First-principles data

Y6SeO12 (#148), O monovacancy, Wyckoff site 18f, x = 0.04, y = 0.18, z = 0.89 | r2SCAN with HSE06 band edges (remark: further charges may be stable) | zero-phonon transition energy for electron capture by the q = +1 defect: 2.13 eV | E_rel (e⁻ capture at q = +1): 1.15 eV | average phonon energy for electron capture in charge state +1: 64 meV | S (Huang–Rhys, lower bound) for e⁻ capture at q = +1: 17.8 | classical barrier for nonradiative electron capture in the +1 charge state: 0.21 eV | emission peak energy for radiative electron capture in charge state +1: 0.98 eV
CaZrS3 (Pnma) | r2SCAN+SOC | spin splitting ΔEVB: 0.00 meV | linear spin-splitting coefficient for holes: 0.00 eV Å | magnitude of the conduction-band spin splitting: 0.00 meV | conduction-band spin-splitting coefficient α: 0.00 eV Å
MnCuZnGa (#47) | DFT (r2SCAN) | electric field gradient Vzz at Ga: 5.50 ×10²¹ V/m² | quadrupole asymmetry parameter for gallium: 0.14 | magnitude of e²qQ/h at the Ga site: 22.7 MHz | max. NQR freq. (Ga): 11.4 MHz
Zn2BiSb3 (#76), temperature: 900, bands: hse06, doping: 19 | r2SCAN's bands fitted to HSE06's (with spin-orbit coupling) | bandgap of the input band structure (HSE06 with spin-orbit coupling, negative if the bands overlap): 1.04 eV
CdZn2S3 (#9) | PET-MAD-S 1.6 (machine-learned potential) | maximum phonon frequency at Γ (simulation cell): 326.0 cm⁻¹
LiSr2SiO4F (P21/m) | DFT (r2SCAN) | VB1–VB2 splitting: 0.05 eV
Sc2ZrGaO (#123) | WC | mean atomic volume: 16.2 Å³/atom
Li3NbO4 (P2/c), interstitial H | DD-RSH-CAM (remark: further charges may be stable) | transition level ε(-/+) measured from the VBM: 5.73 eV | transition level ε(-/+) measured down from the CBM: 1.31 eV
ZnIr2S4 (#227), n-type carriers | HSE06+SOC | Seebeck coefficient α for a doping density of 1e+18/cm³ at 300 K: -562 μV K⁻¹ | Seebeck coefficient α for a doping density of 1e+19/cm³ at 300 K: -365 μV K⁻¹ | Seebeck coefficient α for a doping density of 1e+20/cm³ at 300 K: -181 μV K⁻¹ | Seebeck coefficient α for a doping density of 1e+21/cm³ at 300 K: -74 μV K⁻¹
Ca3AgAl3Sn2 (P-62m) | DFT (r2SCAN) | Ag 4d orbital occupancy per atom: 9.7 | centre of gravity of the occupied Ag 4d states with respect to the Fermi energy: -5.58 eV | Al 3p orbital occupancy per atom: 2.5 | centre of gravity of the occupied Al 3p states with respect to the Fermi energy: -3.01 eV | Sn 5s orbital occupancy per atom: 1.5 | centre of gravity of the occupied Sn 5s states with respect to the Fermi energy: -7.58 eV
Al4SiC4 (#186) | hybrid DFT (HSE06) | total magnetic moment per atom: 0.00 μ_B/atom
C15H11I2MnN3 (#15) | r2SCAN+rVV10 shifted to the HSE06 gap | static refractive index n(0): 1.88 | electronic dielectric constant: 3.54 | index of refraction at 589 nm: 1.95 | long-wavelength birefringence: 0.343 | birefringence Δn at 589 nm: 0.393 | direct-transition absorption onset at α = 1 × 10⁴ cm⁻¹: 2.97 eV